formula	space group	case	functional	volumetric strain [%]
ordered Zr0.75Ti0.25S2	#166	at 2 GPa	HSE06+D3	-6.528
BaHfAs2O8	C2/m	at 16 GPa	DFT (r2SCAN)	-21.08
K2CdSnS4	I-4	at 1 GPa	DFT (r2SCAN)	-4.194
In5N2P2Sb	#160	at 3 GPa	DFT (r2SCAN)	-3.736